We ran r2SCAN+rVV10 on La3Ni (space group Pnma) and found that its cohesive energy is 4.56 eV per atom.
When alpha-beryllium sulfate is calculated with r2SCAN meta-GGA, the cohesive energy is 4.97 eV per atom.
We ran r2SCAN meta-GGA on ilmenite-type sodium bismuthate and found that its cohesive energy is 3.65 eV per atom.
When Ruddlesden-Popper strontium orthotitanate is calculated with r2SCAN+rVV10, the cohesive energy is 6.30 eV per atom.